Ag3 Cl4 Li1 in No. 215 was studied in PBE (remark: doubtful), where its orientationally averaged effective hole mass (harmonic average) equals 1.475 m₀.
ScCu2InO4 in C2/m (+1.5% uniaxial strain along [001]) was studied in GLLB-SC (remark: doubtful), where its orientationally averaged effective hole mass (harmonic average) equals 3.395 m₀.
rock-salt calcium monoselenide in No. 225 was studied in PBE, where its orientationally averaged effective hole mass (harmonic average) equals 0.402 m₀.
Within PBE+D3(BJ), zinc-blende boron monophosphide (uniaxially strained by +2.4% along [001], zero transverse strain) is found to have an orientationally averaged effective hole mass (harmonic average) of 0.280 m₀, an E(ε) − E(0) of 7.086 meV per atom and a uniaxial stress σ (positive in tension) of 8.256 GPa.
Mo4SSe7 in P3m1 (-0.5% biaxial strain in the (0001) plane) was studied in GFN1-xTB (tight binding) (remark: doubtful: it relaxed to a cell whose proportions differ from the given one's by over 8%), where its orientationally averaged effective hole mass (harmonic average) equals 1.450 m₀, its E(ε) − E(0) equals 0.488 meV per atom and its mean in-plane stress σ∥ (positive = tensile) equals -0.796 GPa.
Within optB86b-vdW, lead monotelluride (PbTe) in No. 194 is found to have an orientationally averaged effective hole mass (harmonic average) of 0.217 m₀. When PbTe (halite, Fm-3m) is measured, the hole mass is 0.14 m_e (density-of-states).
ordered Mg0.5Zn0.5O in No. 156 (uniaxially strained by +3% along [0001]) was studied in PBEsol+D3 (remark: doubtful), where its orientationally averaged effective hole mass (harmonic average) equals 0.758 m₀.
Within PBE+D3, Hg1 Sn1 Te3 Zn1 in No. 156 is found to have an orientationally averaged effective hole mass (harmonic average) of 0.234 m₀.
Within PBE+D3(BJ), NaCl-type barium monotelluride (uniaxially strained by +1.5% along [110]) is found to have an orientationally averaged effective hole mass (harmonic average) of 0.387 m₀, an E(ε) − E(0) of 0.965 meV per atom and a uniaxial stress σ (positive in tension) of 0.507 GPa.
Within PBE, fluorite calcium difluoride (at p = 8 GPa) is found to have an orientationally averaged effective hole mass (harmonic average) of 1.816 m₀.
HgZnS2 in P3m1 was studied in PBEsol, where its orientationally averaged effective hole mass (harmonic average) equals 0.187 m₀, its GH equals 22.11 GPa, its E_VRH equals 59.71 GPa, its c11 equals 90.35 GPa and its c12 equals 50.60 GPa.
TiSi2C3 in I-4m2 was studied in PBE, where its orientationally averaged effective hole mass (harmonic average) equals 0.721 m₀.